Calculated properties

We ran r²SCAN+rVV10 on triclinic ZrWMoO7 in P1 and found that its cell volume (80 atoms) is 947.2 Å³ and its volume per atom is 11.84 Å³.
When NaLuBeSe3 in Cmcm is calculated with r2SCAN, the conventional cell volume is 554.2 Å³ and the number of atoms in the cell is 24.
We ran TM on CuSiAsTe in R3m and found that its cell volume (hexagonal axes, 12 atoms) is 274.4 Å³.
When rhombohedral CoZn5 in R32 is calculated with HSE06, the unit cell volume (hexagonal axes, Z = 3) is 239.6 Å³.
We ran r2SCAN on monoclinic Sr3Ga3Si in C2/m and found that its cell volume (Z = 4) is 762.7 Å³.
When rhombohedral NaLiCaMgBr6 in R3 is calculated with PET-MAD-S 1.6 (machine-learned potential), the conventional cell volume (hexagonal axes, 30 atoms) is 826.7 Å³ and the volume per atom is 27.56 Å³.
When monoclinic Rb2CuVO4 in C2/m is calculated with r2SCAN, the volume of the unit cell (Z = 4) is 615.7 Å³ and the volume per atom is 19.24 Å³.
When YTeI in Pmmn is calculated with r²SCAN+D3(BJ), the unit cell volume (6 atoms) is 229.5 Å³ and the volume per atom is 38.25 Å³.
When La2I5Br in Amm2 is calculated with rVV10, the cell volume is 616.0 Å³ and the number of formula units Z is 2.
When tetragonal K2NiBr2Cl4 in I4/mmm is calculated with r²SCAN+U+rVV10, the conventional cell volume (Z = 2) is 450.5 Å³.
We ran MACE-MPA-0 (machine-learned potential) on SbGaAs2 in R3m and found that its volume of the conventional unit cell (hexagonal axes, 12 atoms) is 344.8 Å³ and its volume per atom is 28.73 Å³.
We ran rev-vdW-DF2 on tungstenite (WS2) in P63/mmc and found that its unit cell volume is 108.0 Å³, its number of atoms in the cell is 6 and its volume per atom is 18.01 Å³.
When trigonal In4Al2PBi5 in P3m1 is calculated with LDA, the cell volume V is 391.1 Å³, the number of atoms in the cell is 12 and the volume per atom is 32.59 Å³.
We ran r2SCAN on orthorhombic TiNbCu4Al2 in Pmm2 and found that its conventional cell volume (Z = 1) is 111.2 Å³.
We ran r²SCANh on cubic BaSrAuSb in F-43m and found that its cell volume (Z = 4) is 528.6 Å³.
We ran PBEsol on GaAl3As3Bi in R3m and found that its unit cell volume (hexagonal axes) is 598.5 Å³ and its number of atoms in the cell is 24.
We ran MACE-MPA-0 (machine-learned potential) on tetragonal Mg2YCo2 in I4/mmm and found that its unit cell volume is 188.4 Å³ and its number of atoms in the cell is 10.
When monoclinic TaNbCr3Co in P2/m is calculated with PBEsol, the volume of the unit cell is 157.5 Å³, the number of formula units Z is 2 and the volume per atom is 13.12 Å³.
When trigonal Sc2InN3 in P-3m1 is calculated with PET-OMAD-S (machine-learned potential), the unit-cell volume (12 atoms) is 139.3 Å³ and the volume per atom is 11.61 Å³.
We ran PBEsol on monoclinic ordered Mg0.5Cd0.5B2 in Cm and found that its conventional cell volume is 485.6 Å³ and its number of atoms in the cell is 48.
When tetragonal Pb3BiO4F in P4mm is calculated with rev-vdW-DF2, the unit-cell volume is 179.8 Å³ and the number of atoms in the cell is 9.
When monoclinic Mn2PI in Cm is calculated with PBE, the cell volume is 163.5 Å³, the number of atoms in the cell is 8 and the volume per atom is 20.44 Å³.
We ran LDA on hexagonal MoPb2 in P6222 and found that its cell volume V (9 atoms) is 192.4 Å³.
When Sc4YN5 in C2/m is calculated with PET-MAD-S 1.6 (machine-learned potential), the unit-cell volume is 238.3 Å³ and the number of formula units Z is 2.
When monoclinic Ag5Mg3 in C2/m is calculated with r2SCAN, the unit cell volume is 284.5 Å³ and the number of atoms in the cell is 16.
When monoclinic Cd4HgS2Se3 in Cm is calculated with r2SCAN, the cell volume is 552.3 Å³ and the number of formula units Z is 2.
We ran r²SCAN+SOC on rhombohedral TiMoC2 in R3m and found that its volume of the unit cell (hexagonal axes, Z = 3) is 123.2 Å³ and its volume per atom is 10.26 Å³.
We ran r2SCAN on triclinic Cs3Y15Sn4Se14 in P-1 and found that its unit cell volume is 1018 Å³ and its number of atoms in the cell is 36.
When rhombohedral CoNiSi2Bi2 in R3m is calculated with LDA, the volume of the conventional unit cell (hexagonal axes, 18 atoms) is 320.7 Å³ and the volume per atom is 17.82 Å³.
When MoAg in R-3m is calculated with WC, the conventional cell volume (hexagonal axes) is 96.00 Å³ and the number of formula units Z is 3.
When tetragonal ordered Sc0.5In0.5N in P4/mmm is calculated with PET-MAD-S 1.6 (machine-learned potential), the unit cell volume is 47.93 Å³ and the number of atoms in the cell is 4.
When TiPd2 in I4/mmm is calculated with r2SCAN, the volume of the unit cell is 91.34 Å³ and the number of atoms in the cell is 6.